* Sr2ZrO4 (Pbam), Cl on O's site, site 4g at 0.21 0.05 0: r2SCAN with HSE06 band edges (remark: further charges may be stable) photoluminescence linewidth at room temperature for recombination of a valence-band hole with the defect in charge state 0 0.66 eV
* Ge2Sb2Se5 (P-3m1): r2SCAN+D4 enthalpy of formation -0.22 eV atom⁻¹